DFT results

| Compound | Symmetry | Method | Result |
|---|---|---|---|
| hexagonal Al2 Pt1 Zr6 | P-62m, #189 | r2SCAN meta-GGA | cell volume 188.9 Å³; number of formula units Z 1 |
| monoclinic Co4 Pd1 | C2/c, #15 | r²SCAN+rVV10 | cell volume 230.6 Å³; number of atoms in the cell 20; volume per atom 11.53 Å³ |
| triclinic F3 Fe2 Li2 O8 S2 | P1, #1 | r²SCAN+U | cell volume 202.0 Å³; number of atoms in the cell 17; volume per atom 11.88 Å³ |
| InAl3As3Sb | Cm | MACE-MPA-0 (machine-learned potential) | cell volume (16 atoms) 419.7 Å³ |
| orthorhombic Ni1 Rh1 Zr2 | Amm2, #38 | r2SCAN meta-GGA | cell volume (8 atoms) 139.3 Å³ |
| rhombohedral Cd3 Se1 Te3 Zn1 | R3m, #160 | DFT (PBE) | cell volume (hexagonal axes, 24 atoms) 787.6 Å³; volume per atom 32.82 Å³ |
| monoclinic Al3 Ga5 Ge1 O14 | Cm, #8 | r2SCAN meta-GGA | cell volume 471.0 Å³; number of atoms in the cell 46 |
| monoclinic F3 N3 Sb4 | C2/m, #12 | PET-MAD-S 1.6 (machine-learned potential) | cell volume (Z = 2) 312.7 Å³ |